{"formula": "TaWMo₂Se₈", "sg": "Imm2, No. 44", "xc": "PET-MAD-S 1.6 (machine-learned potential)", "remark": "doubtful: it includes the strain energy of another functional's geometry", "ΔH_f [eV per atom]": -0.76}